Simulation summary

r2SCAN predicts that B8 barium oxide (BaO) has a lowest zone-centre optic mode frequency (negative when imaginary) of 79.47 cm⁻¹, an α_V/3 (300 K) of 15.05 ppm/°C, an α_⊥c(300 K) of 15.63 ppm/°C, a CTE ∥ c at room temperature of 13.90 ppm/°C, an average Grüneisen parameter at room temperature of 1.800 and a heat capacity at constant pressure (300 K) of 47.50 J/(mol K). When BaO (Fm-3m) is measured, the linear thermal expansion coefficient is 12.8 10⁻⁶/K, the linear thermal expansion coefficient is 17.8 10⁻⁶/K (mean), the Grüneisen parameter is 1.56 and the heat capacity is 47.78 J/(mol K). When BaO (cubic, Fm-3m) is measured, the linear thermal expansion coefficient is 17.8 10⁻⁶/K.

PBEsol+DMFT predicts that CoPtNi4 intermetallic [#12] has an electronic specific-heat coefficient γ of 121.80 mJ/(mol K²).

PET-OMat, harmonic, on a structure that the potential relaxed and DFT didn't predicts that Nd2PdPb intermetallic [#62] has an upper-to-lower edge frequency ratio of the lowest phonon band gap (machine-learning potential, 1 if no gap) of 1.08, a ZPE (MLIP) of 15.9 meV/atom and a harmonic lattice entropy at 298 K from ML force field phonons of 198.0 J/(mol K).

r2SCAN+rVV10 predicts that amorphous Ge32Sb15Te53 (remark: a learned potential made the glass) has a vibrational entropy at room temperature of 5.70 k_B per atom and a zero-point energy per atom of 19.4 meV/atom.